hexagonal barium monoaluminate [P6₃], (101̄0) face, O-terminated, with 2 Al beneath, from the bulk band edges; HSE; VBM depth below vacuum 7.69 eV
Al₂Ga₂NP₃ [Cm], (010) face, slab thickness = 9.1 Å; HSE; VBM depth below vacuum 5.85 eV
gallium vanadate [Cmcm], (011) face, terminated by 3 O, with O beneath, from the bulk band edges; r²SCAN; VBM depth below vacuum 8.70 eV
Cs3K2AgSb2 [R-3m], (11-20) surface, 9.3 Å film; DFT-LDA; VBM depth below vacuum 2.79 eV
NbO2 [I41/a], (100) surface, ending in O over O and Nb, from the bulk band edges; r²SCAN; VBM depth below vacuum 5.17 eV
K₂SnCl₄·H₂O [Pnma], (100) face, terminated by 2 Cl, with H, Sn, HO and 2 K beneath, from the bulk band edges; HSE; VBM depth below vacuum 6.66 eV
Br₉Rb₃V₂ [P6₃/mmc], (0001) face, Rb-terminated, with 3 Br beneath, from the bulk band edges; r²SCAN+U+rVV10; VBM depth below vacuum 6.00 eV
BiSO3F [P21/m], (110) surface, 7.6 Å film; TASK; VBM depth below vacuum 6.41 eV
B₅C₂N₅ [P1̄], (001) face; r²SCAN; VBM depth below vacuum 4.72 eV
ordered In₀.₈Al₀.₂Sb₀.₂As₀.₈ [I4̄], (120) face; r²SCAN; VBM depth below vacuum 5.10 eV
ordered Mg₀.₅Zn₀.₅Se [Pmc2₁], (010) face, slab thickness = 7.1 Å; WC; VBM depth below vacuum 6.00 eV
LaSi2P6 [Cmc21], (110) surface, ending in 2 P over LaSiP, from the bulk band edges; r²SCAN; VBM depth below vacuum 5.25 eV
cristobalite-type boron arsenate, (100) face; r²SCAN; VBM depth below vacuum 9.04 eV
Cs₂F₆Pb [P3̄m1], (101̄0) face, slab thickness = 11.1 Å; DFT-LDA; VBM depth below vacuum 7.57 eV
wurtzite-stannite Cu2ZnGeS4 [Pmn21], (010) surface; r²SCAN; VBM depth below vacuum 5.06 eV
bismuth pentafluoride [I4/m], (210) face, terminated by 2 F (out of BiF₅), with BiF₃ (out of BiF₅) and BiF₅ beneath, from the bulk band edges; HSE; VBM depth below vacuum 12.22 eV
CdHg₂SeTe₂ [Cmc2₁], (100) face; r²SCAN+rVV10; VBM depth below vacuum 5.45 eV
ordered BaZr₀.₇₅Ti₀.₂₅O₃ [P4/mmm], (101) face, terminated by half a layer of BaO, with ZrO₂, BaO and ZrO₂ beneath, from the bulk band edges; HSE; VBM depth below vacuum 5.29 eV
CrF₆Ge₂ [P1̄], two-dimensional (2D) nanosheet, 2 monolayers; BEEF-vdW; VBM depth below vacuum 4.15 eV
Ca₄MgSe₅ [R3̄m], (101̄7) face, terminated by half a layer of Mg, with Se beneath, from the bulk band edges; r²SCAN+rVV10; VBM depth below vacuum 4.97 eV
Tl2Ge2O7 [P41212], (101) surface; r²SCAN; VBM depth below vacuum 7.31 eV
Cd2Si2AsP3 [C2], (100) surface, ending in half a plane of P over CdSi, from the bulk band edges; HSE; VBM depth below vacuum 5.99 eV
lanthanum orthoantimonate [P2₁/c], (001) face, O-terminated, with LaO beneath, from the bulk band edges; HSE; VBM depth below vacuum 6.79 eV
Ba2ZrF8 [Pnma], (001) surface, ending in F over 2 F, from the bulk band edges; HSE; VBM depth below vacuum 9.33 eV
LaS₃Tl₃ [P2₁/m], (001) face; r²SCAN+rVV10; VBM depth below vacuum 4.97 eV
Hf2Zr6Ta2O21 [Ima2], (100) surface; r²SCAN; VBM depth below vacuum 9.55 eV
PSYZn, arsenic on the sulfur site in a sheet, 1-in-8 replacement; HSE (remark: doubtful); VBM depth below vacuum 6.36 eV
CH₃CoNa₃O₇P₂ [P2₁/m], (110) face, terminated by HO (out of NaHO₂), with Co beneath, from the bulk band edges; HSE; VBM depth below vacuum 4.95 eV
CuGaSSe [Cc], (110) face, Cu-terminated, with Se and Cu beneath, from the bulk band edges; HSE; VBM depth below vacuum 5.72 eV
Cu2SiSeTe2 [Cmc21], (010) surface, 10.5 Å film; BEEF-vdW; VBM depth below vacuum 4.96 eV
Ga₂GeS [I4̄2d], (110) face; r²SCAN; VBM depth below vacuum 5.13 eV
CuLa₃O₂S₃ [Pnma], (013) face, O-terminated, with CuO beneath, from the bulk band edges; r²SCAN; VBM depth below vacuum 3.73 eV